compound & space group & functional & remark & result \\
\hline
BaSn$_2$O$_2$(OH)$_2$ & P2$_1$/m, No. 11 & r²SCAN+rVV10 & - & elastic constant C$_{46}$ -5.9 GPa \\
Pt$_3$Te$_2$ & C2/c, No. 15 & DFT-r2SCAN & - & elastic constant C$_{46}$ -11.6 GPa \\
YPt2Si & Pnma & DFT-r2SCAN & - & elastic constant C$_{11}$ 240 GPa; elastic constant C$_{12}$ 130 GPa; elastic constant C$_{13}$ 104 GPa; elastic constant C$_{22}$ 337 GPa; elastic constant C$_{23}$ 108 GPa; elastic constant C$_{33}$ 194 GPa \\
LaPd$_4$In$_6$ & P-6m2, No. 187 & DFT-r2SCAN & - & elastic constant C$_{11}$ 135 GPa; elastic constant C$_{12}$ 83.6 GPa; elastic constant C$_{13}$ 78.1 GPa; elastic constant C$_{33}$ 145 GPa; elastic constant C$_{44}$ 36.9 GPa \\
Mn$_6$NiPt & P4/mmm, No. 123 & DFT-r2SCAN & - & elastic constant C$_{11}$ 173 GPa; elastic constant C$_{12}$ 103 GPa; elastic constant C$_{13}$ 86.9 GPa; elastic constant C$_{33}$ 171 GPa; elastic constant C$_{44}$ 107 GPa; elastic constant C$_{66}$ 112 GPa \\
Ba2LaGaS5 & P-1 & r²SCAN+rVV10 & - & elastic constant C$_{45}$ -1.2 GPa; elastic constant C$_{46}$ -2.0 GPa; elastic constant C$_{56}$ 1.3 GPa \\
Hf$_2$Ni$_3$P$_3$ & Pnma, No. 62 & DFT-r2SCAN & - & elastic constant C$_{11}$ 307 GPa; elastic constant C$_{12}$ 144 GPa; elastic constant C$_{13}$ 131 GPa; elastic constant C$_{22}$ 304 GPa; elastic constant C$_{23}$ 117 GPa; elastic constant C$_{33}$ 317 GPa \\
Sc$_2$Mn$_3$Ir & C2/m, No. 12 & DFT-r2SCAN & - & elastic constant C$_{44}$ 76.6 GPa; elastic constant C$_{55}$ 78.6 GPa; elastic constant C$_{66}$ 58.5 GPa; elastic constant C$_{15}$ -12.1 GPa; elastic constant C$_{25}$ 16.8 GPa; elastic constant C$_{35}$ 0.7 GPa \\
Ta2O5 & Cm & DFT-r2SCAN & - & elastic constant C$_{44}$ 69.8 GPa; elastic constant C$_{55}$ 85.2 GPa; elastic constant C$_{66}$ 63.4 GPa; elastic constant C$_{15}$ -28.7 GPa; elastic constant C$_{25}$ 20.8 GPa; elastic constant C$_{35}$ -37.7 GPa \\
CaAg3F6 & Cmmm & DFT-r2SCAN & elastically unstable & elastic constant C$_{44}$ 14.4 GPa; elastic constant C$_{55}$ -7.0 GPa; elastic constant C$_{66}$ 11.1 GPa \\
Y$_5$Rh$_2$Ag & I4/mcm, No. 140 & DFT-r2SCAN & - & elastic constant C$_{11}$ 87.4 GPa; elastic constant C$_{12}$ 58.2 GPa; elastic constant C$_{13}$ 54.5 GPa; elastic constant C$_{33}$ 75.4 GPa; elastic constant C$_{44}$ 18.3 GPa; elastic constant C$_{66}$ 22.9 GPa \\
MgFe4Al8 & I4/mmm & DFT-r2SCAN & - & elastic constant C$_{11}$ 248 GPa; elastic constant C$_{12}$ 33.6 GPa; elastic constant C$_{13}$ 37.6 GPa; elastic constant C$_{33}$ 255 GPa; elastic constant C$_{44}$ 58.7 GPa; elastic constant C$_{66}$ 50.2 GPa \\
CuNiMnS$_4$ & Imma, No. 74 & DFT-r2SCAN & - & elastic constant C$_{11}$ 149 GPa; elastic constant C$_{12}$ 53.5 GPa; elastic constant C$_{13}$ 73.4 GPa; elastic constant C$_{22}$ 163 GPa; elastic constant C$_{23}$ 82.1 GPa; elastic constant C$_{33}$ 134 GPa \\
HgZn$_2$Se$_3$ & Cc, No. 9 & r²SCAN+rVV10 & - & elastic constant C$_{46}$ -8.7 GPa \\
CaPd$_3$Ga$_2$ & P6/mmm, No. 191 & DFT-r2SCAN & - & elastic constant C$_{11}$ 181 GPa; elastic constant C$_{12}$ 66.1 GPa; elastic constant C$_{13}$ 85.2 GPa; elastic constant C$_{33}$ 237 GPa; elastic constant C$_{44}$ 55.4 GPa \\
NbPt$_6$In & P4/mmm, No. 123 & DFT-r2SCAN & - & elastic constant C$_{11}$ 339 GPa; elastic constant C$_{12}$ 194 GPa; elastic constant C$_{13}$ 188 GPa; elastic constant C$_{33}$ 325 GPa; elastic constant C$_{44}$ 99.8 GPa; elastic constant C$_{66}$ 116 GPa \\
Ti$_2$Si & Pnma, No. 62 & DFT-r2SCAN & - & elastic constant C$_{11}$ 199 GPa; elastic constant C$_{12}$ 122 GPa; elastic constant C$_{13}$ 66.1 GPa; elastic constant C$_{22}$ 253 GPa; elastic constant C$_{23}$ 97.3 GPa; elastic constant C$_{33}$ 269 GPa \\
Y$_2$NiPt & Pmc2$_1$, No. 26 & DFT-r2SCAN & - & elastic constant C$_{11}$ 125 GPa; elastic constant C$_{12}$ 96.5 GPa; elastic constant C$_{13}$ 89.3 GPa; elastic constant C$_{22}$ 137 GPa; elastic constant C$_{23}$ 65.9 GPa; elastic constant C$_{33}$ 113 GPa \\
SrMg11Al & C2/m & DFT-r2SCAN & - & elastic constant C$_{11}$ 72.7 GPa; elastic constant C$_{12}$ 19.2 GPa; elastic constant C$_{13}$ 20.9 GPa; elastic constant C$_{22}$ 72.0 GPa; elastic constant C$_{23}$ 25.1 GPa; elastic constant C$_{33}$ 68.4 GPa \\
Mg$_{30}$FeAlO$_{32}$ & P4/mmm, No. 123 & r²SCAN+U & - & elastic constant C$_{11}$ 307 GPa; elastic constant C$_{12}$ 98.4 GPa; elastic constant C$_{13}$ 97.3 GPa; elastic constant C$_{33}$ 307 GPa; elastic constant C$_{44}$ 142 GPa; elastic constant C$_{66}$ 153 GPa \\
Sr2AuN & R-3m & DFT-r2SCAN & - & elastic constant C$_{11}$ 81.5 GPa; elastic constant C$_{12}$ 28.9 GPa; elastic constant C$_{13}$ 31.2 GPa; elastic constant C$_{33}$ 87.5 GPa; elastic constant C$_{44}$ 28.7 GPa; elastic constant C$_{14}$ 9.1 GPa \\
YMg3Ag2 & P63/mmc & DFT-r2SCAN & - & elastic constant C$_{11}$ 100 GPa; elastic constant C$_{12}$ 47.3 GPa; elastic constant C$_{13}$ 35.8 GPa; elastic constant C$_{33}$ 94.8 GPa; elastic constant C$_{44}$ 21.5 GPa \\
Ba$_2$MgF$_6$ & I4/mmm, No. 139 & DFT-r2SCAN & - & elastic constant C$_{11}$ 133 GPa; elastic constant C$_{12}$ 35.9 GPa; elastic constant C$_{13}$ 46.1 GPa; elastic constant C$_{33}$ 90.9 GPa; elastic constant C$_{44}$ 40.2 GPa; elastic constant C$_{66}$ 33.5 GPa \\
Zr$_7$S$_{12}$ & P-1, No. 2 & DFT-r2SCAN & - & elastic constant C$_{24}$ 2.1 GPa; elastic constant C$_{25}$ -0.1 GPa; elastic constant C$_{26}$ -0.5 GPa; elastic constant C$_{34}$ 0.1 GPa; elastic constant C$_{35}$ 0.1 GPa; elastic constant C$_{36}$ -0.5 GPa \\